Simulation summary

[r2SCAN+rVV10 with HSE06 band edges] Th3P4(100) [I-43d] on SrTiO3(100) [Pm-3m]: valence band discontinuity ΔEv (positive if higher in the film) = 2.81 eV, conduction band discontinuity ΔEc (positive if higher in the film) = 0.03 eV
[HSE06] Ag2CdO4 (I41/a), V_Ag center: (3+/2+) charge transition level above the VBM = 0.21 eV, (3+/2+) charge transition level below the CBM = 1.94 eV, (0/-) charge transition level above the VBM = 2.04 eV, (0/-) charge transition level below the CBM = 0.11 eV
[r2SCAN+rVV10 with HSE06 band edges] I-42d AgAlS2(110) on Fd-3m Si(110), fit 2 (remark: this method missed its lab check): valence band discontinuity ΔEv (positive if higher in the film) = -1.63 eV, conduction band discontinuity ΔEc (positive if higher in the film) = 0.45 eV
[r2SCAN+rVV10 with HSE06 band edges] P63mc PbI2(0001) [4H polytype] on R-3m RbLuS2(0001): valence band discontinuity ΔEv (positive if higher in the film) = -2.54 eV, conduction band discontinuity ΔEc (positive if higher in the film) = -3.57 eV
[r2SCAN] IrSiGe (Pmn21): mean separation ⟨d⟩ between silicon and its 6 closest neighbors = 2.563 angstrom
[r2SCAN] (0001) Li32Hf16AsN31 surface (P3m1): specific surface energy = 0.41 J/m²
[HSE06 + SOC] SnTa3S6 (P63/mcm), mobile electrons: S (900 K, doping 1e+18 cm⁻³) = 28 μV K⁻¹, S (900 K, doping 1e+19 cm⁻³) = 28 μV K⁻¹, S (900 K, doping 1e+20 cm⁻³) = 29 μV K⁻¹, S (900 K, doping 1e+21 cm⁻³) = 36 μV K⁻¹
[r2SCAN] Fe2Co (Cmmm): shear elastic modulus = 113 GPa, elastic modulus (E) = 285 GPa, lateral contraction ratio ν = 0.26, theoretical density = 8.27 g/cm^3, B = 199 GPa, universal anisotropy index A^U = 0.44
[r2SCAN+rVV10] AlSe (P63/mmc): exfoliation energy = 14.4 meV/Å², exfoliation energy per atom = 44 meV/atom, ionisation energy I of the free-standing layer = 6.07 eV, electron affinity EEA of the free-standing monolayer = 3.78 eV
[r2SCAN] CaLa3Pt8 (R3m): average QTAIM atomic volume of Ca = 12.7 Å^3, average QTAIM atomic volume of La = 19.7 Å^3, average QTAIM atomic volume of Pt = 20.5 Å^3
[r2SCAN+rVV10] NbRu(101) [P4/mmm] on a Sr2TiO4(001) [I4/mmm] substrate: shortest interatomic distance across the interface = 1.95 angstrom, interfacial dipole shift = 3.29 eV
[r2SCAN] MnPt5 (Cmmm): distance between the nearest manganese and platinum atoms = 2.73 angstrom, Pt–Pt nearest-neighbor distance = 2.73 angstrom
[HSE06] PbMg4Te2Se3 (Cm): wavenumber of the lowest-lying optical phonon at the Brillouin zone centre (negative if imaginary) = 31.56 cm⁻¹
[r2SCAN+rVV10] MoO2(TeO3) (P21/c): average QTAIM atomic volume of Mo = 9.1 Å^3, average QTAIM atomic volume of Te = 15.9 Å^3, average QTAIM atomic volume of O = 13.8 Å^3
[r2SCAN with HSE06 band edges] 2H-SiC (P63mc), Co on Si's site, in the growth that favours it most: defect formation energy at mid-gap = 3.94 eV
[r2SCAN] TiNiP (P21/m): distance between the nearest nickel and phosphorus atoms = 2.24 angstrom, distance between the nearest titanium and phosphorus atoms = 2.43 angstrom